Formula; Space group; Theory; Result
CrB-type HfAl; -; r2SCAN+rVV10; "volume of the unit cell (8 atoms) 149.1 Å³; volume per atom 18.64 Å³"
Sr2NiPd; P63/mmc; DFT (PBEsol); "volume of the unit cell (Z = 2) 239.9 Å³; volume per atom 29.98 Å³"
Fe3Ni2; P4/mmm; DFT (PBEsol); volume of the unit cell (10 atoms) 108.1 Å³
monoclinic CaTiF6; C2/m, No. 12; DFT (PBEsol); volume of the unit cell (Z = 2) 278.2 Å³
cubic Nd3Tl; Pm-3m, No. 221; DFT (PBE); "volume of the unit cell (Z = 1) 124.2 Å³; volume per atom 31.04 Å³"
orthorhombic CdMg3S2Se2; Cmm2, No. 35; r2SCAN+D3(BJ); "volume of the unit cell 393.3 Å³; number of formula units Z 2"
tetragonal BaAgCuS2; I-4m2, No. 119; r2SCAN meta-GGA; volume of the unit cell (10 atoms) 210.4 Å³
rhombohedral PbSb2Te4; R-3m, No. 166; HSE06+D3; "volume of the unit cell (hexagonal axes, Z = 3) 652.7 Å³; volume per atom 31.08 Å³"
ZnTa2O6; P42/mnm; HSE06 hybrid DFT; "volume of the unit cell 207.3 Å³; number of atoms in the cell 18; volume per atom 11.52 Å³"
orthorhombic Cs3NiO2; Pnnm, No. 58; r2SCAN+rVV10; "volume of the unit cell 326.9 Å³; number of atoms in the cell 12"
monoclinic InAlGa3PAs4; Cm, No. 8; PBEsol0; "volume of the unit cell (20 atoms) 455.4 Å³; volume per atom 22.77 Å³"
monoclinic Li2InBiTe4; P2/m, No. 10; PET-OMAD-S (machine-learned potential); "volume of the unit cell 217.4 Å³; number of atoms in the cell 8"
monoclinic NbWRu2O8; P2/m, No. 10; DFT (PBE); volume of the unit cell (Z = 1) 135.5 Å³
CsRbH2Br4; I422; r2SCAN0+SOC; "volume of the unit cell 524.9 Å³; number of formula units Z 2"
MgAu2ZnIn; P3m1; r2SCAN meta-GGA; volume of the unit cell (5 atoms) 97.34 Å³
triclinic Ba2PuPoO6; P-1, No. 2; r2SCAN+U; volume of the unit cell (Z = 1) 169.4 Å³
CsRbAgInBr6; F-43m; PET-MAD-S 1.6 (machine-learned potential); "volume of the unit cell (40 atoms) 1334 Å³; volume per atom 33.35 Å³"
monoclinic Mg2Zn2Se3Te; Cm, No. 8; PET-MAD-S 1.6 (machine-learned potential); "volume of the unit cell 416.5 Å³; number of formula units Z 2; volume per atom 26.03 Å³"
orthorhombic HfTiO4; Pca21, No. 29; r2SCAN meta-GGA; "volume of the unit cell (24 atoms) 268.1 Å³; volume per atom 11.17 Å³"
tetragonal Cs3Ca2F7; I4/mmm, No. 139; r2SCAN+rVV10; "volume of the unit cell 474.2 Å³; number of atoms in the cell 24"
trigonal Cd2Be4Se3Te3; P3m1, No. 156; HSE06 hybrid DFT; "volume of the unit cell 281.5 Å³; number of formula units Z 1; volume per atom 23.46 Å³"
rhombohedral Cd3Zn2S4Te; R3m, No. 160; r2SCAN meta-GGA; "volume of the unit cell (hexagonal axes) 743.4 Å³; number of formula units Z 3; volume per atom 24.78 Å³"
A15 Nb3In; -; HSE06 hybrid DFT; volume of the unit cell (8 atoms) 147.2 Å³
hexagonal Ba4Ti3SnO12; P63mc, No. 186; r2SCAN+rVV10; "volume of the unit cell (Z = 2) 533.6 Å³; volume per atom 13.34 Å³"